Simulation summary

crystal  symmetry  method  result
YRu3B2  P6/mmm  DFT-PBEsol  conventional cell volume (6 atoms) 77.12 Å³
Fe7Mn3  P3m1  MACE-MPA-0 (machine-learned potential)  volume of the conventional unit cell 103.7 Å³; number of formula units Z 1